{"compound": "potassium fluoroselenite", "space_group": "Pc", "method": "r2SCAN", "volume of the conventional unit cell (Z = 2) [Å³]": 174.7, "volume per atom [Å³]": 17.47}
{"compound": "CdZn₄MgO₆", "space_group": "P3m1", "method": "MACE-MPA-0 (machine-learned potential)", "cell volume [Å³]": 156.7, "number of atoms in the cell": 12}
{"compound": "Cu3CdTi4O12", "space_group": "Im-3", "method": "r2SCAN", "unit cell volume (Z = 2) [Å³]": 402.8}
{"compound": "AlCu₂Ca", "space_group": "R3m", "method": "PBEsol", "unit cell volume (hexagonal axes, 12 atoms) [Å³]": 231.2}
{"compound": "Ni₃O₄", "space_group": "C2/m", "method": "r2SCAN+U", "unit cell volume (28 atoms) [Å³]": 273.6}
{"compound": "NbHf₃C₄", "space_group": "P4/mmm", "method": "PBEsol", "unit cell volume [Å³]": 95.13, "number of atoms in the cell": 8}
{"compound": "Pb₂MgBr₆", "space_group": "P-31m", "method": "r2SCAN", "unit cell volume (9 atoms) [Å³]": 293.0, "volume per atom [Å³]": 32.56}
{"compound": "Pt4Pd4Bi", "space_group": "I4/mmm", "method": "PBEsol", "cell volume [Å³]": 281.9, "number of atoms in the cell": 18}
{"compound": "TlAgI2", "space_group": "I4/mcm", "method": "r2SCAN+rVV10", "volume of the conventional unit cell [Å³]": 529.6, "number of atoms in the cell": 16}
{"compound": "Sn₂Ir", "space_group": "Fm-3m", "method": "HSE06", "volume of the conventional unit cell (Z = 4) [Å³]": 254.9}
{"compound": "ZrHfCa₂O₆", "space_group": "Fm-3m", "method": "PBEsol", "volume of the unit cell [Å³]": 543.9, "number of atoms in the cell": 40}
{"compound": "SbAgSn₂Bi₂", "space_group": "P-6m2", "method": "PBE", "unit cell volume [Å³]": 166.7, "number of formula units Z": 1}